Al(110)/ML GaSe contact by r²SCAN+rVV10 => unrelaxed interfacial cleavage energy 0.324 J m-2, interface distance d 3.04 Å, work function Φ of the contact 4.04 eV, ΔE_vac on adding the sheet -0.0633 eV
NiSi2(110)/ML Sb2Te3 contact by r²SCAN+rVV10 => unrelaxed interfacial cleavage energy 0.601 J m-2, interface distance d 2.74 Å, work function Φ of the contact 4.80 eV, ΔE_vac on adding the sheet -0.405 eV
AuIn2(111)/ML MoSi2N4 contact by r²SCAN+rVV10 => unrelaxed interfacial cleavage energy 0.294 J m-2, interface distance d 3.31 Å, work function Φ of the contact 4.11 eV, ΔE_vac on adding the sheet -0.379 eV
Au(110)/ML PtSe2 contact by r²SCAN+rVV10 => unrelaxed interfacial cleavage energy 0.937 J m-2, interface distance d 2.404 Å, work function Φ of the contact 5.037 eV, ΔE_vac on adding the sheet -0.194 eV
ZrSiS/ML phosphorene contact by r²SCAN+rVV10 => unrelaxed interfacial cleavage energy 0.307 J m-2, interface distance d 3.32 Å, work function Φ of the contact 4.82 eV, ΔE_vac on adding the sheet -0.0409 eV
TiTe2/ML Bi2Se3 contact by r²SCAN+rVV10 => unrelaxed interfacial cleavage energy 0.248 J m-2, interface distance d 3.479 Å, work function Φ of the contact 5.006 eV, ΔE_vac on adding the sheet 0.040 eV
Ta2Se/ML WSe2 contact by r²SCAN+rVV10 => unrelaxed interfacial cleavage energy 0.354 J m-2, interface distance d 3.35 Å, work function Φ of the contact 3.76 eV, ΔE_vac on adding the sheet 0.159 eV
Ni(100)/ML MoS2 contact by r²SCAN+rVV10 => unrelaxed interfacial cleavage energy 1.91 J m-2, interface distance d 1.95 Å, work function Φ of the contact 5.06 eV, ΔE_vac on adding the sheet -0.112 eV
Pb(111)/ML MoSe2 contact by r²SCAN+rVV10 => unrelaxed interfacial cleavage energy 0.441 J m-2, interface distance d 3.313 Å, work function Φ of the contact 3.770 eV, ΔE_vac on adding the sheet 0.508 eV
monolayer BiOBr on Co(10-10) by r²SCAN+rVV10 => unrelaxed interfacial cleavage energy 0.609 J m-2, interface distance d 2.506 Å, work function Φ of the contact 4.874 eV, ΔE_vac on adding the sheet -0.629 eV
Pt3Sn(111)/ML GaTe contact by r²SCAN+rVV10 => unrelaxed interfacial cleavage energy 0.914 J m-2, interface distance d 2.717 Å, work function Φ of the contact 5.178 eV, ΔE_vac on adding the sheet -0.906 eV
monolayer MoSSe (Se side down) on NiSi2(110) by r²SCAN+rVV10 => unrelaxed interfacial cleavage energy 0.366 J m-2, interface distance d 3.342 Å, work function Φ of the contact 5.034 eV, ΔE_vac on adding the sheet 0.554 eV
monolayer GaSe on Cu(110) by r²SCAN+rVV10 => unrelaxed interfacial cleavage energy 0.716 J m-2, interface distance d 2.323 Å, work function Φ of the contact 4.484 eV, ΔE_vac on adding the sheet -0.463 eV
monolayer WSi2N4 on Au(111) by r²SCAN+rVV10 => unrelaxed interfacial cleavage energy 0.490 J m-2, interface distance d 3.181 Å, work function Φ of the contact 5.314 eV, ΔE_vac on adding the sheet -1.007 eV
VSe2/ML GeS contact by r²SCAN+rVV10 => unrelaxed interfacial cleavage energy 0.342 J m-2, interface distance d 3.143 Å, work function Φ of the contact 5.216 eV, ΔE_vac on adding the sheet -0.172 eV
Bi(01-12)/ML PbI2 contact by r²SCAN+rVV10 => unrelaxed interfacial cleavage energy 0.226 J m-2, work function Φ of the contact 4.170 eV, ΔE_vac on adding the sheet -0.097 eV